Computed values

CdIrF6 (R-3), on the lattice of HgIrF6 by GGA-PBEsol => elastic constant C13 21.15 GPa, elastic constant C33 56.30 GPa, elastic constant C44 24.09 GPa, largest spin moment on one atom 0.555 μB, Poisson's ratio (Hill average) 0.242, longitudinal speed of sound in a polycrystal 2.562 km/s
RbZnP (P-6m2, no. 187) by r²SCAN => elastic constant C13 9.08 GPa, elastic constant C33 60.50 GPa, elastic constant C44 16.43 GPa, Poisson's ratio (Hill average) 0.218, longitudinal speed of sound in a polycrystal 4.462 km/s, transverse speed of sound in a polycrystal 2.678 km/s
Ni3Sb (I4/mmm, no. 139) by HSE => elastic constant C13 183.5 GPa, elastic constant C33 208.1 GPa, elastic constant C44 87.64 GPa, Poisson's ratio (Hill average) 0.394, longitudinal speed of sound in a polycrystal 4.966 km/s, transverse speed of sound in a polycrystal 2.080 km/s
WNiCu2 (P4mm, no. 99) by HSE => elastic constant C13 141.7 GPa, elastic constant C33 228.3 GPa, elastic constant C44 112.7 GPa, Poisson's ratio (Hill average) 0.328, longitudinal speed of sound in a polycrystal 4.828 km/s, transverse speed of sound in a polycrystal 2.441 km/s
RuAuZn2 (P4/mmm) by HSE => elastic constant C13 134.1 GPa, elastic constant C33 216.2 GPa, elastic constant C44 103.3 GPa, Poisson's ratio (Hill average) 0.296, longitudinal speed of sound in a polycrystal 4.695 km/s, transverse speed of sound in a polycrystal 2.526 km/s
Ti2Fe3P2 (R3m, no. 160) by GGA-PBEsol => elastic constant C13 155.8 GPa, elastic constant C33 376.4 GPa, elastic constant C44 116.9 GPa, Poisson's ratio (Hill average) 0.282, longitudinal speed of sound in a polycrystal 7.725 km/s, transverse speed of sound in a polycrystal 4.259 km/s
WIr (P4/mmm) by r²SCAN => elastic constant C13 233.6 GPa, elastic constant C33 628.0 GPa, elastic constant C44 244.4 GPa, Poisson's ratio (Hill average) 0.260, longitudinal speed of sound in a polycrystal 5.526 km/s, transverse speed of sound in a polycrystal 3.148 km/s
TlCdRhCl6 (P312, no. 149) by optB88-vdW => elastic constant C13 17.60 GPa, elastic constant C33 19.50 GPa, elastic constant C44 10.34 GPa, Poisson's ratio (Hill average) 0.353, longitudinal speed of sound in a polycrystal 2.822 km/s, transverse speed of sound in a polycrystal 1.345 km/s